Simulation summary

La12Ni6Pb intermetallic [Im-3] by r²SCAN -> mean atomic volume 28.4 Å³/atom